Simulation summary

cubic NbW [Pm3̄m]; PBEsol; unit cell volume: 32.87 Å³; number of formula units Z: 1
monoclinic Sn₈Se₇Te [C2/m]; PET-OMAD-S (machine-learned potential); unit-cell volume: 860.2 Å³; number of atoms in the cell: 32
HfAu [P4/nmm]; PBEsol; unit cell volume: 75.36 Å³; number of atoms in the cell: 4
orthorhombic NiSi (nickel monosilicide) [Pmmn]; PET-OMat-S (machine-learned potential); volume of the unit cell (4 atoms): 46.26 Å³
Mn2OSe [I-42d]; TPSSh (remark: not the ground state); volume of the conventional unit cell (16 atoms): 298.5 Å³
hexagonal perovskite NaBa₃Ru₂O₉; r2SCAN; volume of the unit cell (Z = 2): 431.4 Å³; volume per atom: 14.38 Å³
Cs2HgClBr3 [Immm]; PET-OMAD-S+D3(BJ) (machine-learned potential); unit cell volume (Z = 2): 492.6 Å³
monoclinic Ru₃PtNi₈ [C2/m]; MACE-MPA-0 (machine-learned potential); unit cell volume (Z = 2): 293.5 Å³
monoclinic MgCd₂ZnS₄ [Pm]; r2SCAN; unit cell volume: 185.2 Å³; number of atoms in the cell: 8; volume per atom: 23.15 Å³
alpha-scandium; HSE06+D3; unit cell volume: 47.20 Å³; number of atoms in the cell: 2
hexagonal TaNbC₂ [P6̄m2]; PET-OMAD-S (machine-learned potential); unit cell volume: 51.72 Å³; number of formula units Z: 1; volume per atom: 12.93 Å³
tetragonal CoFe₈ [I4/mmm]; r²SCAN+rVV10; cell volume (18 atoms): 177.1 Å³; volume per atom: 9.841 Å³
monoclinic Sc₄Pd₃Zn₂ [C2/m]; r2SCAN; conventional cell volume: 321.3 Å³; number of atoms in the cell: 18; volume per atom: 17.85 Å³
LaCr2SiGeC [P4mm]; HSE06; unit cell volume (Z = 1): 93.20 Å³
NpSnBr6 [P-31c]; r²SCAN+U; cell volume V (16 atoms): 562.9 Å³
hexagonal InBiS₂ [P6̄m2]; SevenNet-l3i5 (machine-learned potential); cell volume V: 125.5 Å³; number of formula units Z: 1; volume per atom: 31.37 Å³
cubic Cs₂RbTlF₆ [Fm3̄m]; r2SCAN; volume of the conventional unit cell (Z = 4): 886.8 Å³
orthorhombic Pt₄Co₂Ge₃ [Amm2]; PET-OMat-S (machine-learned potential); cell volume (Z = 2): 262.0 Å³
cubic W₇Mo [Im3̄m]; r2SCAN; cell volume: 254.2 Å³; number of formula units Z: 2; volume per atom: 15.89 Å³
cubic Ga (elemental gallium) [Pm3̄n]; rMS-RPBEl; unit cell volume: 145.4 Å³; number of atoms in the cell: 8; volume per atom: 18.18 Å³
D019 Ti₃Ga [P6₃/mmc]; r2SCAN; cell volume: 129.3 Å³; number of atoms in the cell: 8
wurtzite aluminium nitride [P6₃mc]; r²SCAN+rVV10; unit cell volume: 41.48 Å³; number of formula units Z: 2; volume per atom: 10.37 Å³
tetragonal HfTi₃Se₈ [I4̄2m]; MACE-MPA-0 (machine-learned potential); unit cell volume (24 atoms): 536.3 Å³; volume per atom: 22.34 Å³
PdPt3Si4 [P-1]; HSE06; volume of the conventional unit cell (Z = 2): 237.3 Å³